First-principles data

formula & symmetry & functional & result \\
\hline
Ti4GaAl & P4/mmm & r²SCAN & unit cell volume 98.22 Å³; number of formula units Z 1; volume per atom 16.37 Å³ \\
Ti20S21 & Pmm2 & r2SCAN+D3 & unit cell volume 606.4 Å³; number of atoms in the cell 41 \\
Ca2GdCo6Zn9 & P6/mmm & PBE+U & unit cell volume 284.6 Å³; number of atoms in the cell 18 \\
LaYAg2 & Amm2 & GGA-PBEsol & volume of the conventional unit cell (8 atoms) 204.2 Å³; volume per atom 25.53 Å³ \\
LaCu4Pd & F-43m & PET-MAD-S 1.6 (machine-learned potential) & cell volume 366.2 Å³; number of formula units Z 4; volume per atom 15.26 Å³ \\
Fe2Bi3O7 & Cc & PBE+U & unit-cell volume (Z = 4) 689.3 Å³ \\
CdInAsTe & R3m & r²SCAN & unit cell volume (hexagonal axes, Z = 3) 379.6 Å³ \\
SnPb3O6 & R3 & rev-vdW-DF2 & unit cell volume (hexagonal axes) 498.0 Å³; number of formula units Z 3 \\
Na2LaSbS4 & P2/m & HSE & cell volume (8 atoms) 193.6 Å³ \\
K4NiP2S8 & P-1 & BEEF-vdW & volume of the unit cell (Z = 1) 416.9 Å³ \\
Ba7Bi6InO21 & R-3 & r²SCAN & cell volume (hexagonal axes, 105 atoms) 1706 Å³; volume per atom 16.25 Å³ \\
elpasolite Rb2NaYF6 & - & HSE & unit-cell volume 708.4 Å³; number of formula units Z 4 \\
TlHBr2 & I4/mcm & SevenNet-0 (machine-learned potential) & unit cell volume 485.8 Å³; number of atoms in the cell 16 \\
CSi11 & P-4m2 & GFN1-xTB (tight binding) & cell volume V 237.8 Å³; number of formula units Z 1; volume per atom 19.81 Å³ \\
Cs2NaYCl6 & Fm-3m & LAK & unit cell volume (Z = 4) 1221 Å³ \\
TaIr2Zn & I4/mmm & GGA-PBEsol & volume of the unit cell 117.0 Å³; number of formula units Z 2 \\